{"compound": "KNiSnS3", "space_group": "P21/m", "method": "r²SCAN", "net magnetic moment μ [μ_B/atom]": 0.00}
{"compound": "Co3Ni2", "space_group": "R-3m", "method": "r²SCAN", "net magnetic moment μ [μ_B/atom]": 1.39, "measured": "Co0.6Ni0.4 (alloy, Fm-3m): saturation moment per atom = 1.33 μB"}
{"compound": "La3Ni", "space_group": "Pnma", "method": "BLYP", "net magnetic moment μ [μ_B/atom]": 0.00}
{"compound": "Ti2VSSe5", "space_group": "P3m1", "method": "r2SCAN+SOC", "net magnetic moment μ [μ_B/atom]": 0.12}
{"compound": "CuMg2GaSe4", "space_group": "I-42m", "method": "HSEsol", "net magnetic moment μ [μ_B/atom]": 0.00}
{"compound": "Hf4MnBi2", "space_group": "I4/mcm", "method": "r2SCAN+rVV10", "net magnetic moment μ [μ_B/atom]": 0.00}
{"compound": "Tl2O(O2)", "space_group": "C2/m", "method": "r²SCAN", "net magnetic moment μ [μ_B/atom]": 0.00}
{"compound": "Ga3AlN4", "space_group": "Cm", "method": "r²SCAN", "net magnetic moment μ [μ_B/atom]": 0.00}
{"compound": "ZrCoIn", "space_group": "P-62m", "method": "r²SCAN", "remark": "the magnetic order is undecided", "net magnetic moment μ [μ_B/atom]": 0.12}
{"compound": "Ca4AuGa3", "space_group": "Pmm2", "method": "GGA-PBEsol", "net magnetic moment μ [μ_B/atom]": 0.00}
{"compound": "Ta3Al2Si4", "space_group": "C2", "method": "r²SCAN", "net magnetic moment μ [μ_B/atom]": 0.00}
{"compound": "α-Rh2As", "method": "r²SCAN", "net magnetic moment μ [μ_B/atom]": 0.00}
{"compound": "PuGa", "space_group": "Immm", "method": "r²SCAN", "net magnetic moment μ [μ_B/atom]": 2.74}
{"compound": "Mg2VO3", "space_group": "Immm", "method": "HSE", "net magnetic moment μ [μ_B/atom]": 0.00}
{"compound": "CoO", "space_group": "Ama2", "method": "r2SCAN+U", "net magnetic moment μ [μ_B/atom]": 0.00}
{"compound": "CaMnC", "space_group": "P4/nmm", "method": "r2SCAN+rVV10", "net magnetic moment μ [μ_B/atom]": 0.00}